Calculated properties

Within r2SCAN, schreibersite (Fe$_3$P) is found to have a density ρ of 7.25 g/cm3, a ΔE vs. competing phases of -25 meV atom⁻¹, an E$_{coh}$ per atom of 4.61 eV per atom and a density of states at the Fermi level of 0.49 per eV per atom. Experiment gives Fe3P (I-4) a density of 7.11 g/cm³ (Fe3P type).
Within r²SCAN+U+rVV10, Cs3V2Br9 (space group P63/mmc) is found to have a hole effective mass m$_h$* in the (001) plane of 4.7 m_0 and an effective hole mass along the crystallographic c axis of 3.7 m_0.
The V$_{\mathrm{B}}$ defect in AlAg$_2$BS$_4$ (space group I$\bar{4}$) (under the most favorable growth conditions for the defect) was studied in r²SCAN with HSE06 band edges (remark: further charges may be stable), where its E$_f$(q = +2, E$_F$ = E$_{VBM}$) equals 1.98 eV, its E$_f$(q = +1, E$_F$ = E$_{VBM}$) equals 1.71 eV, its E$_f$(q = 0, E$_F$ = E$_{VBM}$) equals 3.25 eV, its E$_f$(q = -2, E$_F$ = E$_{VBM}$) equals 4.89 eV and its E$_f$(q = -3, E$_F$ = E$_{VBM}$) equals 6.67 eV.
skutterudite Ru$_4$LaAs$_{12}$ was studied in r2SCAN (remark: without LO-TO splitting), where its highest optical phonon frequency at Γ equals 260 1/cm.
Holes in the valence band of PbSe$_2$ (space group I4/mcm) was studied in r²SCAN + spin-orbit coupling (remark: The undoped crystal's own electrons and holes change the coefficient by 10 μV/K or more up to 10²⁰ per cm³ at 300 K, up to 10²⁰ at 600 K and up to 10²⁰ at 900 K, and the second set's often at heavier doping and lower temperature too. Those values, of which some even have their sign reversed, hang on the overlap, and on giving electrons and holes the same relaxation time. r2SCAN can close a real gap. HSE06 gives these bands no gap), where its peak thermoelectric power factor per relaxation time at 600 K for a thermopower magnitude of 100 μV/K or more equals 19 ×10¹⁰ W/(m K² s) and its peak thermoelectric power factor per relaxation time at 900 K for a thermopower magnitude of 100 μV/K or more equals 37 ×10¹⁰ W/(m K² s).
Within HSE06+D3, Zn$_2$MgTe$_3$ (space group Cc) is found to have a total magnetic moment per atom of 0.00 μ_B/atom.
Within r2SCAN, AmLi$_2$O$_3$ (space group Cmmm) is found to have a total magnetic moment per atom of 0.83 μ_B/atom.
brookite TiO2 (space group Pbca) (ion: O, by: vacancy, directions: 1) was studied in a learned potential (on structures that it relaxed and DFT didn't), where its ML-potential V_O hopping barrier E$_{mig}$ for the easiest percolating pathway equals 1.36 eV.
Within r2SCAN, AlZr$_2$B$_2$ (space group Cmmm) is found to have a Bader volume averaged over Zr sites of 13.8 Å^3, a Bader volume averaged over Al sites of 16.7 Å^3 and a Bader volume averaged over B sites of 12.0 Å^3.
Within r2SCAN, Tl (space group Fm$\bar{3}$m) is found to have a bare plasma frequency ω$_{pl}$ of 8.90 eV, a Fermi velocity v$_F$ (rms) of 12.4 ×10⁵ m/s and a ρλ of 8.13 ×10⁻¹⁶ Ω m².
IrPtSr$_2$O$_6$ (space group C2/m) was studied in r2SCAN, where its second-order elastic constant C$_{46}$ equals -0.1 GPa.
Nb$_{10}$Ta (space group C2/m) (at 15 GPa) was studied in PBEsol, where its calculated E$_g$ equals 0.00 eV.